Computed values

potassium tetrachlorochromate(II) (I4/mmm) by HSE06 => computed energy gap 0.63 eV
Ba1 O6 Pb1 Ti2 (P4/mmm) by GGA-PBEsol => computed energy gap 1.87 eV
Cl2 Cs2 F4 Ti1 (010) surface (C2/m), 13.7 Å film by mBEEF => computed energy gap 3.72 eV
La2 Pb1 Se1 (I4$_{1}$/amd) by r2SCAN+rVV10 => computed energy gap 0.00 eV
AgAl$_{x}$Ga$_{1-x}$Se$_{2}$ (x = 0.875) (I$\bar{4}$2d), randomly substituted solid solution by HSE06 => computed energy gap 2.16 eV
CsZn2PuBr8 (R-3) by HSE06 => computed energy gap 3.19 eV
Ag3 Pt4 Zn1 (I4/mmm) by HSE12s => computed energy gap 0.00 eV
Al2 S1 Se2 (Imm2) by LDA => computed energy gap 2.12 eV
Cu2 Fe3 Pt4 (C2/m) by r²SCAN => computed energy gap 0.00 eV
RuIrGeSi (Cmmm) by PBEsol+DMFT => computed energy gap 0.00 eV
Ge4 Ni17 Se4 (P4mm) by HSE06 => computed energy gap 0.00 eV
ytterbium oxysulfide (P$\bar{3}$m1) by r²SCAN => computed energy gap 0.07 eV
Nb3 O6 Zr1 (R$\bar{3}$) by evGW0@r2SCAN => computed energy gap 2.12 eV
Gd4 Te7 (P2) by HSE06 => computed energy gap 0.51 eV
As1 La2 N1 (P4/nmm) by HSE06 => computed energy gap 0.34 eV
Bi1 Pb1 Rb1 (P6$_{3}$mc), +3% biaxial strain in the (11-20) plane, other dimensions held by GW (G0W0 from HSE06) => computed energy gap 0.39 eV
Ge4 Mn2 O12 Zr1 (P4/nbm) by r2SCAN+U => computed energy gap 2.37 eV
Cd1 Na2 O4 Si1 (I$\bar{4}$2m) by G0W0 with spin-orbit coupling => computed energy gap 4.80 eV
RbAu3Se2 (P-3m1) by HSE06 => computed energy gap 1.94 eV
Cr1 Tl1 (Fd$\bar{3}$m) by GGA-PBEsol => computed energy gap 0.00 eV
K2 Li2 O4 Pu1 (C2/m) by HSE06 => computed energy gap 3.44 eV
CdHg2S3 (I-4m2), (100) surface, 4.1 Å film by HISS+SOC => computed energy gap 2.68 eV
La2 Rh2 Zn1 (C2/c) by r²SCAN => computed energy gap 0.00 eV
Co5In2Ni (R3m), -1% biaxial strain in the (10-10) plane by GGA-PBEsol => computed energy gap 0.00 eV
Ca1 Ge1 Sr1 (Pnma) by HSE06 => computed energy gap 0.86 eV
CuCd3AlTe5 (C2221) by r2SCAN+rVV10 => computed energy gap 1.24 eV
krypton (R$\bar{3}$m) by GW (G0W0 from HSE06) => computed energy gap 11.80 eV [measured: Kr (solid, Fm-3m): band gap = 11.7 eV (20 K, optical absorption)]
Bi1 Ce1 Se4 Tl2 (P2/m) by HSE06 => computed energy gap 1.00 eV
Ir1 O16 Rh3 Sr8 (I$\bar{4}$) by HSE06 => computed energy gap 0.31 eV
O9 Ti5 (P$\bar{1}$) by r2SCAN+U => computed energy gap 0.70 eV
Cs5 P3 Si1 (Pnma) by HSE06 => computed energy gap 1.50 eV
C19H13N3 (P-1) by HSE06 => computed energy gap 3.63 eV